compound  symmetry  case  method  remark  result  measured
Heusler Ni₂MnAl  -  -  r2SCAN with spin–orbit coupling  -  spin magnetization μ₀M 1.18 T  -
Ni₃Fe₂V(PO₄)₆  R3, No. 146  -  HSE06  -  maximum magnitude of the atomic-sphere moment μ(Fe) 4.14 μ_B; maximum magnitude of the atomic-sphere moment μ(Ni) 1.72 μ_B  -
tetragonal Ca₄Bi₂O (001) with an orthorhombic Pd₂B (010) overlayer  -  -  r2SCAN+rVV10  -  shortest film–substrate distance 2.71 Å; interface dipole 0.587 eV  -
BaLaGe₂  Pmmn, No. 59  -  r2SCAN  -  magnetic moment 0.12 μ_B/atom  -
CoAsO₄  C2/m, No. 12  -  r2SCAN+U+rVV10  -  hole effective mass along [010] 1.4 m_e; m*_h,a 4.1 m_e  -
U₄Os₇Be₆  Im-3m, No. 229  -  r2SCAN  -  ΔE_f -0.16 eV per atom  -
PbCo(SeO4)2  C2/m  -  HSE06  -  calculated band gap E_g 4.32 eV  -
Li₂Ca₆Sc₄O₁₁  R-3m, No. 166  -  PBEsol  -  crystallographic density D_x 3.43 g/cm³; ΔE vs. competing phases 90 meV per atom; N(E_F) 0.34 per eV per atom  -
Sc₄ZrN₂  Imm2, No. 44  -  r2SCAN  -  mean atomic volume 17.1 Å³/atom  -
P21/c Ca3WO6(001) on Fm-3m BaTe(100)  -  -  r2SCAN+rVV10 with HSE06 band edges  -  ΔE_v (Ca₃WO₆ relative to BaTe) -2.16 eV; ΔE_c (Ca₃WO₆ relative to BaTe) 0.41 eV  -
CuGeP₂  I-42d, No. 122  -  r2SCAN  without LO-TO splitting  top zone-centre optical mode 363 cm-1  -
Zr₂ON₂  I4/mmm, No. 139  -  r2SCAN with spin–orbit coupling  -  spin-splitting energy ΔE (VB) 0.00 meV; VB spin-splitting coefficient α 0.00 eV Å; magnitude of the conduction-band spin splitting 0.00 meV; conduction-band spin-splitting coefficient α 0.00 eV Å  -
Mn₂CoPd  P4/mmm, No. 123  -  r2SCAN  -  mean imaginary dielectric constant ε₂ due to interband transitions at wavelengths of 800 to 2500 nm 23  -
SrY2Cu2O6  I4/mmm  -  r2SCAN+U  -  calculated band gap E_g 1.44 eV  -
C₁₅H₁₄N₄O  P-1, No. 2  -  r2SCAN+rVV10  -  VB1–VB2 splitting 0.01 eV  -
W2NbAl5  I4/mmm  on the lattice of Ti2NbAl5  PBEsol  -  bulk elastic modulus 151 GPa  -
Ca5Au4Ga  P4/mmm  -  r2SCAN  -  electron occupation of the 5d subshell per gold atom 9.8; centroid of the occupied Au 5d PDOS (E_F = 0) -4.70 eV; electron occupation of the 4s subshell per gallium atom 1.6; centroid of the occupied Ga 4s PDOS (E_F = 0) -5.71 eV; electron occupation of the 4p subshell per gallium atom 2.9; centroid of the occupied Ga 4p PDOS (E_F = 0) -1.30 eV  -
Ni3S2  R32  -  r2SCAN  -  ρλ along the worst axis 18.5 ×10⁻¹⁶ Ω m²  -
Cd₃HgTe₄  P3m1, No. 156  (11-20)-oriented surface, 11.5 Å thick  PBEsol  -  surface energy σ 0.21 J/m2  -
BaCaTaN₃  C2/c, No. 15  -  r2SCAN  -  ΔE_f -1.41 eV per atom  -
GeTe₂  P2₁/c, No. 14  -  HSE12  -  calculated band gap E_g 0.77 eV  GeTe2 (phase not stated): optical gap = 0.82 eV (film, annealed at 100 °C, partly crystallised, Tauc plot)
Cu2HgSnTe2Se2  C2  Mg on Cu's site  r2SCAN+rVV10 with HSE06 band edges  -  trap level E_t − E_v (0/+) 0.37 eV; trap depth E_c − E_t (0/+) 0.00 eV  -
CaLa2Te4  I-42d  -  r2SCAN+rVV10 and r2SCAN  -  maximum thickness-shear electromechanical coupling coefficient k² 1.9 %; maximum effective transverse piezoelectric coefficient e_31,f 0.39 C/m2; highest piezoelectric harvester figure of merit 0.75 GPa  -
monoclinic HfO₂  P2₁/c, No. 14  Si–Ba complex (Si_Hf–Ba_Hf)  r2SCAN  -  metastable trap level E_t − E_v (2-/-) 1.22 eV  -